First-principles data

1. L10 FeCo (P4/mmm): GGA-PBEsol D(E) averaged from about 0.4 eV below to about 0.4 eV above EF 0.896 states/eV per atom, spin polarisation near the Fermi level -65.77 %, maximum zone-centre vibrational frequency of the computational cell 314.2 1/cm, maximum local spin moment 2.696 μ_B [measured: FeCo (ordered CsCl type, Pm-3m): ordered moment 3.05 μB (for Fe, approximate)]
2. AuPd3Zr8 (P4/mmm, No. 123): r²SCAN ρλ along the worst axis 30.5 ×10⁻¹⁶ Ω m²
3. PtPd2Rh (P4/mmm, No. 123): r²SCAN imaginary part of the interband dielectric function at 3 eV 12, imaginary part of the interband dielectric function at 5 eV 4.1
4. Ga3O7P (R3m, No. 160): r²SCAN ρ_calc 4.81 g/cm3, formation energy ΔEcp relative to the most competing phases -2 meV atom⁻¹, cohesion energy 5.10 eV atom⁻¹ [measured: density 4.807 g/cm³ (single crystal, 293 K, X-ray density, single-crystal XRD)]
5. Nb3TaN4 (Cmm2, No. 35): r2SCAN+D3(BJ) D(E) averaged from about 0.2 eV below to about 0.2 eV above EF 0.062 states/eV per atom
6. Mg2CaLi2Si2 (R-3m, No. 166): r2SCAN shifted to the HSE06 gap ordinary index no at 589 nm (E ⊥ c) 5.40, refractive index along the c axis at 589 nm 5.60
7. Fm-3m LiF(100) on I4/mmm Sr2TiO4(001): r2SCAN+rVV10 with HSE06 band edges valence band offset (LiF relative to Sr2TiO4) -3.70 eV, conduction band offset (LiF relative to Sr2TiO4) 4.62 eV
8. VOI2Br (C2/m, No. 12): r2SCAN+rVV10 magnetisation μ0M 0.033 T, electron spin polarisation at εF 64 %
9. BaLi2Ge (Pmmn, No. 59): r²SCAN cell volume per atom 25 Å³ per atom
10. (11-23) AlGaZn3Se6 surface (R3, No. 146), a half layer of Zn termination above GaAl and, on the other side, a half layer of Zn termination above 2 Zn: r²SCAN surface energy γ̄ (mean of top and bottom surfaces) 0.52 J/m2, average isotropic surface stress (positive = tensile) -0.2 N/m
11. Al2GaN3 (Cm, No. 8), at 600 kelvin: r²SCAN phonon thermal conductivity (κph) 51 W m-1 K-1, kL (no isotope scattering) 52 W m-1 K-1, lattice thermal conductivity κL for 100 nm grains 21 W m-1 K-1, thermal diffusivity α (lattice only) 15 mm²/s, isochoric heat capacity Cv 3.39 MJ/(m³ K), heat-capacity-weighted mean anharmonic linewidth relative to frequency (%) 0.65
12. Ba3GeO5 (P-43m): GGA-PBEsol lowest Γ-point phonon frequency excluding acoustic modes (imaginary reported as negative) 52.29 1/cm, mean electronic dielectric constant ε∞ 3.746, long-wavelength index of refraction (isotropic average) 1.935, optical birefringence (extraordinary minus ordinary) 0.000 [measured: Ba3GeO5 (tetragonal): refractive index 1.91 (at 589 nm, greatest principal value)]